Crystal	Symmetry	Case	Method	Result	observed
monoclinic As3Cd2Ge2N	C2	-	r²SCAN, harmonic	ratio of the frequencies just above and just below the lowest phonon gap in r2SCAN (1 for a gapless spectrum) 1.03; r2SCAN zero-point vibrational energy 37.2 meV per atom; r²SCAN-calculated S_vib at 298 K 267.2 J/(mol K)	-
triclinic CuNi8Pd6	P-1	-	r²SCAN	energy above the ground-state hull 62 meV per atom; cohesive energy E_c 4.35 eV/atom; total density of states (TDOS) at E_F 0.87 per eV per atom; unrenormalised electronic heat capacity coefficient 30.7 mJ/(mol K²); ρ_calc 10.33 g/cc	-
rhombohedral As3AuTe4Y8	R-3m	-	r²SCAN+rVV10	energy above the ground-state hull 38 meV per atom; cohesive energy E_c 5.23 eV/atom; total density of states (TDOS) at E_F 0.43 per eV per atom; unrenormalised electronic heat capacity coefficient 16.3 mJ/(mol K²); ρ_calc 6.33 g/cc; formation energy with SOC -1.626 eV/atom	-
triclinic CaCrO7P2	P-1	-	r²SCAN+U	C_V at 50 K 26 J/(mol K); C_V at 100 K 75 J/(mol K); C_V at 200 K 141 J/(mol K); C_V at 298 K 180 J/(mol K); C_V at 600 K 238 J/(mol K); C_V at 1000 K 258 J/(mol K)	-
trigonal C2Sc3Se2Ti	P3m1	-	r²SCAN	energy above the ground-state hull 98 meV per atom; cohesive energy E_c 5.94 eV/atom; total density of states (TDOS) at E_F 0.35 per eV per atom; unrenormalised electronic heat capacity coefficient 6.64 mJ/(mol K²); ρ_calc 4.87 g/cc	-
Cu2Zn5	C2/c	-	r²SCAN	energy above the ground-state hull 15 meV per atom; cohesive energy E_c 2.25 eV/atom; total density of states (TDOS) at E_F 0.21 per eV per atom; unrenormalised electronic heat capacity coefficient 3.50 mJ/(mol K²); ρ_calc 8.25 g/cc	-
cubic FeIrTi2	Fm-3m	-	PBEsol+DMFT	electronic specific heat coefficient C_el/T 22.256 mJ/(mol K²)	-
orthorhombic RuS2	Pnnm	-	r²SCAN	C_V at 50 K 4.8 J/(mol K); C_V at 100 K 22.8 J/(mol K); C_V at 200 K 51.0 J/(mol K); C_V at 298 K 62.4 J/(mol K); C_V at 600 K 71.4 J/(mol K); C_V at 1000 K 73.5 J/(mol K)	RuS2 (pyrite type, Pa-3): heat capacity = 62.2 J/(mol K) (298 K)
cubic GeNiRh2	Fm-3m	(110) surface, 6.2 Å film	PBEsol+DMFT	electronic specific heat coefficient C_el/T 17.288 mJ/(mol K²)	-
rhombohedral NiS6Zr3	R-3	-	r²SCAN	energy above the ground-state hull 61 meV per atom; cohesive energy E_c 5.52 eV/atom; total density of states (TDOS) at E_F 0.34 per eV per atom; unrenormalised electronic heat capacity coefficient 8.0 mJ/(mol K²); ρ_calc 4.42 g/cc	-
tetragonal B2RhTa2	P4/mbm	-	r²SCAN	energy above the ground-state hull 79 meV per atom; cohesive energy E_c 7.46 eV/atom; total density of states (TDOS) at E_F 0.49 per eV per atom; unrenormalised electronic heat capacity coefficient 5.85 mJ/(mol K²); ρ_calc 13.68 g/cc; formation energy with SOC -0.717 eV/atom	-
tetragonal Ca2CuGe4Rh3	P-4m2	-	r²SCAN	energy above the ground-state hull 117 meV per atom; cohesive energy E_c 4.63 eV/atom; total density of states (TDOS) at E_F 0.58 per eV per atom; unrenormalised electronic heat capacity coefficient 13.6 mJ/(mol K²); ρ_calc 6.92 g/cc	-